DFT results

* ordered GeS<sub>0.5</sub>Se<sub>1.5</sub>, two-dimensional structure: HSE03 (remark: doubtful: this k-mesh is coarse for a metal) VBM depth below vacuum 6.19 eV
* Sr<sub>2</sub>Cu<sub>2</sub>ZnO<sub>2</sub>S<sub>2</sub> in No. 139, (001) slab, terminated by a half-occupied layer of S over Sr, from the bulk band edges: DFT-HSE06 VBM depth below vacuum 4.95 eV
* Ag2Te4O11 in P-1, (001) surface, ending in Ag over half a plane of Te and O, from the bulk band edges: DFT-r2SCAN VBM depth below vacuum 4.99 eV
* TlTmTe<sub>2</sub> in No. 166, (0001) slab, terminated by a half-occupied layer of Tl over Te, from the bulk band edges: r2SCAN+rVV10 (remark: 4f levels left out) VBM depth below vacuum 3.24 eV